{"formula": "InB2N3", "sg": "P3m1", "xc": "HSE06", "volume of the conventional unit cell [Å³]": 103.8, "number of formula units Z": 2}
{"formula": "Ge3Sc2SeTe5", "sg": "R3m", "xc": "rVV10", "unit cell volume (hexagonal axes, 33 atoms) [Å³]": 958.4}
{"formula": "SmPdZn", "sg": "P-62m", "xc": "SevenNet-l3i5 (machine-learned potential)", "remark": "doubtful: it relaxed to a cell whose proportions differ from the given one's by over 8%", "cell volume (9 atoms) [Å³]": 187.3, "volume per atom [Å³]": 20.81}
{"formula": "AgMgGaTe3", "sg": "Cc", "xc": "r2SCAN", "unit cell volume (Z = 4) [Å³]": 762.2, "volume per atom [Å³]": 31.76}
{"formula": "B6P", "sg": "R-3m", "xc": "r2SCAN", "conventional cell volume (hexagonal axes, Z = 6) [Å³]": 366.2}
{"formula": "Tl2SeS", "sg": "Fmmm", "xc": "r2SCAN+rVV10", "cell volume V [Å³]": 867.5, "number of formula units Z": 8}
{"formula": "WAu3", "sg": "Pmmm", "xc": "SG4", "unit cell volume [Å³]": 65.94, "number of atoms in the cell": 4}
{"formula": "Pt2SSe2Te", "sg": "P3m1", "xc": "PBE+D3(BJ)", "cell volume [Å³]": 120.4, "number of formula units Z": 1}
{"formula": "Ni5CoCu4Bi2", "sg": "Cm", "xc": "PBEsol", "cell volume V [Å³]": 314.6, "number of formula units Z": 2}
{"formula": "Cs2WOBr5", "sg": "I4mm", "xc": "r2SCAN", "remark": "doubtful: a missing or small moment may come from starting with too little spin, or none", "unit-cell volume (Z = 2) [Å³]": 615.9, "volume per atom [Å³]": 34.22}
{"formula": "ScMg3AlO6", "sg": "R3m", "xc": "PBEsol", "cell volume (hexagonal axes) [Å³]": 368.6, "number of formula units Z": 3}
{"formula": "Pb2TeS", "sg": "P4/mmm", "xc": "r2SCAN+rVV10", "unit-cell volume [Å³]": 122.6, "number of atoms in the cell": 4}
{"formula": "Li3RuO4", "sg": "P2/c", "xc": "r2SCAN", "volume of the conventional unit cell [Å³]": 141.9, "number of formula units Z": 2}
{"formula": "Pt7Au", "sg": "Fm-3m", "xc": "r2SCAN", "unit-cell volume [Å³]": 497.1, "number of atoms in the cell": 32}
{"formula": "Hf2N", "sg": "R-3m", "xc": "r2SCAN", "conventional cell volume (hexagonal axes, 9 atoms) [Å³]": 139.4}
{"formula": "zinc-blende CuCl", "sg": "F-43m", "xc": "PBEsol", "unit cell volume (Z = 4) [Å³]": 149.8}